Formula, Symmetry, Case, Method, Result, experiment
Ge2Te3, No. 166, -, r2SCAN, shear modulus 7 GPa; tensile modulus 18 GPa, -
Hf4Ag3Au, No. 99, -, r2SCAN, real relative permittivity (n² − k²) at 633 nm 7.7; absorptive part ε_2 of the complex permittivity for 633 nm light 21, -
LiBaPuS3, No. 63, -, r2SCAN, centroid of the occupied S 3p PDOS (E_VBM = 0) -2.89 eV, -
MgCd3S2Se2, No. 160, at a pressure of 1.5 GPa, vdW-DF3-opt1, calculated VBM–CBM gap 0.76 eV, -
Ta(110) on TiO2-ended SrTiO3(001) (cubic perovskite structure), -, -, r²SCAN+rVV10, separation between the metal and substrate slabs 1.14 angstrom, -
K4Pa3NbO12, No. 229, -, HSE06, bandgap calculated with spin–orbit coupling (SOC) 4.53 eV, -
In2SnI2Cl2, Immm, -, r²SCAN+rVV10, electron effective mass along [100] 0.35 mₑ; m_e*[010] 0.36 mₑ; effective mass of electrons along the crystallographic c axis 1.6 mₑ, -
Mn5Si2O10, No. 14, -, r²SCAN+U, E_above_hull 32 meV/atom; density ρ 4.25 g/cm³, -
MgCdSi2P4, No. 82, temp. 600 K, r2SCAN, third-order force as a percentage of the second-order force for classical thermal displacements 23; four-phonon scattering as a percentage of all scattering of heat-carrying phonons 14; percentage of lattice thermal conductivity from wave-like tunnelling 3, -
Sr4Nb3O10, I4/mmm, (001) surface, r2SCAN, surface energy σ 0.82 J/m2, -
NaICl6, No. 148, -, PET-MAD-S 1.6+D3(BJ) (machine-learned potential), E_f -0.77 eV atom⁻¹, -
Ba2RhPd3Sn4, No. 115, -, r2SCAN, worst-axis resistivity scaling figure of merit ρ_0 × λ 40.1 ×10⁻¹⁶ Ω m², -
LaPt2In, No. 166, -, r2SCAN, g(E_F) 0.49 per eV per atom, -
cubic SnF3 (110) covered by SiO2 (100) [I-42d], -, -, r²SCAN+rVV10 with HSE06 band edges, valence band step from SnF3 to SiO2 -2.09 eV; conduction band step from SnF3 to SiO2 1.77 eV, -
cubic InP (110) grown on orthorhombic Ba2In2O5 (100), -, -, r²SCAN+rVV10, shortest nearest-neighbor distance across the interface 2.05 angstrom; interfacial dipole 1.02 eV, -
(211) LaMg4Ag2 surface, No. 136, -, r2SCAN, work function φ 3.67 eV, -
YSnF7, P21, -, r²SCAN shifted to the HSE06 gap, static refractive index n(0) 1.45; high-frequency dielectric constant 2.09; 589 nm refractive index 1.45; Δn(λ → ∞) 0.014; Δn at 589 nm 0.015; reciprocal dispersive power 89, -
ScIn(BO3)2, No. 148, -, r2SCAN, E_f -2.78 eV atom⁻¹, -
Fr2GeP2, Ibam, -, r²SCAN+rVV10, EFG V_zz (Fr) -15.2 ×10²¹ V/m²; (V_xx − V_yy)/V_zz at the Fr site 0.82; EFG V_zz (Ge) -1.74 ×10²¹ V/m²; (V_xx − V_yy)/V_zz at the Ge site 0.29; unsigned quadrupole coupling constant (QCC) of Ge 8.26 MHz; highest NQR transition frequency for Ge 1.37 MHz, -
(111) inverse Heusler Fe2CoSi surface, No. 216, "outermost layer Fe, subsurface Si and, on the other side, outermost layer Fe, subsurface Co", r2SCAN, γ_avg 2.56 J/m2; mean direction-averaged surface stress (tensile positive) 1.4 N/m, -
RbK2InCl6, No. 146, -, r²SCAN+rVV10, E_f -1.97 eV atom⁻¹, -
AuAl, P21/m, +1.5% uniaxial strain along [001], HSE06, calculated VBM–CBM gap 0.00 eV, "unstrained AuAl (monoclinic B31, P21/m): band gap 0 eV (metallic, no gap)"
FeCo6Ga5, No. 65, -, r2SCAN, "ħω_p 3.75 eV; root mean square (RMS) electron velocity on the Fermi surface 4.45 ×10⁵ m/s; ρ_0λ product 16.4 ×10⁻¹⁶ Ω m²; ω_p,min 1.27 eV; highest plasma frequency ω_p in any direction 4.76 eV; ρ × λ (best axis) 10.0 ×10⁻¹⁶ Ω m²", -
In2SeS2, No. 109, valence-band holes, r²SCAN with spin–orbit coupling, thermopower S with 1e+18 carriers/cm³ at 900 K 803 μV/K; thermopower S with 1e+19 carriers/cm³ at 900 K 605 μV/K; thermopower S with 1e+20 carriers/cm³ at 900 K 407 μV/K; thermopower S with 1e+21 carriers/cm³ at 900 K 211 μV/K, -